Simulation summary

Q: What does r2SCAN give for ZnMnS₂ in P3m1, No. 156?
A: The distance between the nearest zinc and sulfur atoms is 2.34 angstrom and the distance between the nearest manganese and sulfur atoms is 2.38 angstrom.

Task: estimate the HSE06 result for Sr2La2O5 in C2/c.
Answer: calculated min. direct gap 4.61 eV and calculated band gap with SOC 4.51 eV

Task: estimate the r2SCAN result for Cr2RuIr9 in P4/mmm.
Answer: Ru quadrupolar coupling magnitude 4.79 MHz and highest-frequency Ru NQR line 1.44 MHz

Task: estimate the HSE06 result for TiFe2Zn20 in Fd-3m.
Answer: density of states within about 0.4 eV of the Fermi energy 0.261 states/eV per atom

Q: What does r2SCAN+rVV10 give for PdPS in Pbcn, No. 60 (T = 600 K)?
A: The median speed of the phonons responsible for heat conduction along the easiest heat-flow direction is 2.8 km/s and the median τ of heat-carrying phonons along the κ_max direction is 21 ps.

Task: estimate the r2SCAN+rVV10 result for the (212) surface plane of meyerhofferite (CaB₃O₃(OH)₅·H₂O) (top layer H, then OH (out of BO₃H₃), CaOH₂ (out of CaBO₃H₂), a half layer of O, H, a half layer of O, BO₂ (out of CaBO₃H₂), BO, BO₃H₃, 2 H, BO₂H₂ (out of BO₃H₃), BO, CaBO₃H₂, 2 O and H, from the bulk band edges).
Answer: E_vac − E_CBM 0.0 eV

Q: What does MACE-MPA-0 (machine-learned potential) give for Mg2Pd2Al in Immm (remark: without LO-TO splitting)?
A: The highest optical phonon frequency at Γ is 327 cm^-1.

Q: What does HSE06 give for VCr₂ in I4/mmm, No. 139?
A: The density of states within about 0.2 eV of the Fermi energy is 0.384 states/eV per atom and the Fermi velocity averaged over the Fermi surface is 6.556 10⁵ m/s.

Task: estimate the r2SCAN result for CaNi₃ZnAl in P2/m, No. 10.
Answer: Im ε_inter at ħω = 0.5 eV 79, Im ε_inter at ħω = 0.75 eV 47, Im ε_inter at ħω = 1 eV 32, Im ε_inter at ħω = 1.25 eV 24, Im ε_inter at ħω = 1.5 eV 20 and Im ε_inter at ħω = 2 eV 16

Q: What does r2SCAN give for α-CeAl₃ in P6₃/mmc, No. 194?
A: The mean net atomic charge of Ce from Bader analysis is 1.17 e and the mean net atomic charge of Al from Bader analysis is -0.39 e.

Q: What does HSE06+SOC give for p-type conduction in MgPtF₆ in R3̄, No. 148 (remark: The holes are so heavy that they may hop rather than move in bands, which the calculation assumes)?
A: The thermopower at 900 K for a doping level of 1e+18 cm⁻³ is 860 μV K⁻¹, the thermopower at 900 K for a doping level of 1e+19 cm⁻³ is 662 μV K⁻¹, the thermopower at 900 K for a doping level of 1e+20 cm⁻³ is 463 μV K⁻¹ and the thermopower at 900 K for a doping level of 1e+21 cm⁻³ is 262 μV K⁻¹.

Task: estimate the PET-OMat (a learned potential that was trained on PBE), at its own relaxed structure and not DFT's result for Li2B4O7 in I41cd.
Answer: enthalpy of formation -2.4 eV per atom
In the lab, Li2B4O7 (I41cd) shows a formation enthalpy of -804 kcal/mol (298 K).

Task: estimate the r2SCAN+U result for TiV2O6 in Cm (at 600 K).
Answer: phonon thermal conductivity (κph) 4.5 W/mK, kL (no isotope scattering) 4.5 W/mK, lattice thermal conductivity of a polycrystal with 100 nm grains 3.4 W/mK, thermal diffusivity α (lattice only) 1.3 mm²/s, ρc_v 3.46 MJ/(m³ K) and anharmonic phonon linewidth as a percentage of phonon frequency (weighted by heat capacity) 5.4

Q: What does PBEsol give for CrCoPd6 in P4/mmm (remark: not the ground state)?
A: The density of states within about 0.2 eV of the Fermi energy is 1.791 states/eV per atom, the spin polarization around the Fermi energy is -8.79 %, the Hill-averaged shear modulus GH is 75.13 GPa, the isotropic Young's modulus in the Voigt–Reuss–Hill (VRH) scheme is 199.6 GPa, the c11 is 322.9 GPa and the c12 is 101.6 GPa.

Task: estimate the r2SCAN with HSE06 band edges result for O_F in CsSbF₄ in Pbam, No. 55 (4h position, fractional coordinates 0.16, 0.1, 0.5).
Answer: (0/−1) CTL above the VBM 2.67 eV and (0/−1) CTL below the CBM 3.17 eV

Task: estimate the r2SCAN result for YZn₂Al₃ in C2/m, No. 12.
Answer: volume per atom 18 A^3/atom

Q: What does r2SCAN give for SrCaZnF₆ in P3̄1c, No. 163?
A: The mean net atomic charge of Sr from Bader analysis is 1.75 e, the mean net atomic charge of Ca from Bader analysis is 1.67 e, the mean net atomic charge of Zn from Bader analysis is 1.51 e and the mean net atomic charge of F from Bader analysis is -0.82 e.

Q: What does r2SCAN give for TaW₂Mo₈ in C2/m, No. 12?
A: The unscreened Drude plasma energy is 6.86 eV, the lowest unscreened intraband plasma energy over electric-field directions is 6.55 eV, the energy of the lowest-lying plasmon is 10.96 eV, the plasmonic quality factor −ε1/ε2 at 633 nm is 0.02, the solar absorptance of an opaque sample is 35 % and the luminous transmittance of a 10 nm thick film is 16 %.

Task: estimate the r2SCAN result for BaZrAsPO₈ in Cm, No. 8 (-0.8% biaxial strain parallel to (001)).
Answer: volume per atom 15 A^3/atom

Task: estimate the PBE0 result for Cu on Zn's site next to F on O's site in wurtzite ZnO in P63mc.
Answer: (+1/0) CTL above the VBM 2.48 eV

Task: estimate the r2SCAN+U result for NaLaFeWO₆ in P2₁, No. 4.
Answer: shear modulus G 52.6 GPa, E 139 GPa, Poisson ratio (ν) 0.32, mass density 6.71 g cm⁻³, hydrostatic bulk modulus 130 GPa and universal elastic anisotropy (AU) 0.14

Task: estimate the r2SCAN result for YMnFeB₂ in I4̄m2, No. 119.
Answer: distance between the nearest iron and boron atoms 2.09 angstrom, distance between the nearest manganese and boron atoms 2.09 angstrom and distance between the nearest yttrium and boron atoms 2.84 angstrom

Task: estimate the LDA result for the (001) surface plane of ScAsSe in Pnma, No. 62 (t_film = 9.0 Å).
Answer: surface ionisation energy 5.0 eV

Q: What does r2SCAN+SOC give for p-type conduction in TlTbTe₂ in R3̄m, No. 166 (remark: The undoped crystal's own electrons and holes change the coefficient by 10 μV/K or more up to 10¹⁸ per cm³ at 900 K, and the second set's often at heavier doping and lower temperature too. Those values hang on the gap, and on giving electrons and holes the same relaxation time. r2SCAN usually makes a gap too narrow. In the DFT code and without spin-orbit coupling, HSE06 gives these bands a gap of 0.94 eV)?
A: The thermopower at 600 K for a doping level of 1e+18 cm⁻³ is 374 μV K⁻¹, the thermopower at 600 K for a doping level of 1e+19 cm⁻³ is 193 μV K⁻¹ and the thermopower at 600 K for a doping level of 1e+20 cm⁻³ is 67 μV K⁻¹.